| Crystal | Symmetry | Functional | Magnetization M [μB per atom] |
|---|---|---|---|
| LiPt | P-6m2, no. 187 | r²SCAN | 0.00 |
| NpS<sub>2</sub> | P4/nmm, no. 129 | PBEsol | 1.17 |
| Ti<sub>4</sub>Co<sub>3</sub>Zn | Pmmm, no. 47 | r²SCAN | 0.34 |
| Zr<sub>3</sub>Co<sub>2</sub>Au | P4/mmm, no. 123 | r²SCAN | 0.00 |